formula; space group; system; functional; remark; result
BaH5O3Br; P4/nmm; S substituting for Br, 1 in 4; vdW-DF2; -; "total magnetization of the cell 1 μ_B; maximum local spin moment 0.814 μ_B"
Sc7CoCl12; R-3, rhombohedral; neutral cobalt-on-chlorine antisite (Co_Cl) (site 1 of 2), periodic cell with 40 atoms; LDA; -; "total magnetization of the cell 0.000 μ_B; maximum local spin moment 0.000 μ_B"
BiSeO; I4/mmm, tetragonal; substitutional nitrogen on the oxygen site (N_O), on 1 of 10 sublattice sites; HLE16; doubtful; total magnetization of the cell 1.001 μ_B
rock-salt cadmium sulphide; Fm-3m, cubic; substitutional titanium on the cadmium site (Ti_Cd), on 1 of 27 sublattice sites; HLE16; doubtful: the moment doesn't fit the electron count, so bands are partly filled on this k-mesh; "total magnetization of the cell 1.662 μ_B; maximum local spin moment 1.498 μ_B"
Tl2ReCl6; Fm-3m, cubic; substitutional bromine on the chlorine site (Br_Cl), on 1 of 24 sublattice sites; TASK; not the ground state; "total magnetization of the cell 11.99 μ_B; maximum local spin moment 2.730 μ_B"
reidite (zirconium orthosilicate); -; substitutional cobalt on the silicon site (Co_Si), on 1 of 4 sublattice sites; PBEsol; -; "total magnetization of the cell 4.993 μ_B; maximum local spin moment 3.020 μ_B"
chalcopyrite AIS; I-42d, tetragonal; substitutional rhodium on the silver site (Rh_Ag), doped with 25% rhodium; PBEsol; doubtful: the moment doesn't fit the electron count, so bands are partly filled on this k-mesh; "total magnetization of the cell 0.566 μ_B; maximum local spin moment 0.290 μ_B"
CrVP2O8F2; P-1; neutral F vacancy, 28-atom cell; PBEsol; -; "total magnetization of the cell 7 μ_B; maximum local spin moment 2.293 μ_B"
InBiO4; P2/c, monoclinic; substitutional zinc on the indium site (Zn_In), on 1 of 4 sublattice sites; MVS; -; "total magnetization of the cell 1 μ_B; maximum local spin moment 0.397 μ_B"
ordered W0.25Mo0.75S0.25Se1.75; P3m1, trigonal; substitutional vanadium on the molybdenum site (site 1 of 3), on 1 of 12 sublattice sites; r2SCAN+rVV10; doubtful: the moment doesn't fit the electron count, so bands are partly filled on this k-mesh; "total magnetization of the cell 0.750 μ_B; maximum local spin moment 0.607 μ_B"
BaMoO4; C2/c; Si substituting for Mo, 1 in 4; rMS-RPBEl; -; "total magnetization of the cell 2 μ_B; maximum local spin moment 0.455 μ_B"
Cs3Rb2AuBi2; R-3m, rhombohedral; neutral cesium vacancy (V_Cs) (next to 6 Bi, 2 Cs and 6 Rb), periodic cell with 32 atoms; r²SCAN; -; "total magnetization of the cell 1 μ_B; maximum local spin moment 0.045 μ_B"